Li₃BN₂ (space group P4₂/mnm)
functional: r²SCAN
volume of the conventional unit cell (Z = 2): 111.1 Å³

Hf₂Nb₂C₃N (space group Pmmm)
functional: HSE06
volume of the conventional unit cell: 92.84 Å³
number of atoms in the cell: 8

cadmium zinc sulfide Cd₄Zn₃S₇ (space group R3m)
functional: GGA-PBEsol
conventional cell volume (hexagonal axes): 934.9 Å³
number of formula units Z: 3

ordered MgSn₀.₅Ge₀.₅O₃ (space group R3)
functional: optPBE-vdW
cell volume (hexagonal axes, 30 atoms): 325.8 Å³

Cs₃CdBrCl₄ (space group I4/mcm)
functional: r2SCAN+rVV10
cell volume (36 atoms): 1279 Å³

intermetallic Sc₂Ti₃Ir (space group R3̄m)
functional: GGA-PBEsol
cell volume (hexagonal axes, 18 atoms): 325.6 Å³

HfTa2AlC2 (space group P63/mmc)
functional: r²SCAN
cell volume (Z = 2): 164.4 Å³

copper tantalum oxide CuTaO₃ (space group R3̄c)
functional: MACE-MPA-0+D3(BJ) (machine-learned potential)
unit cell volume (hexagonal axes): 335.5 Å³
number of formula units Z: 6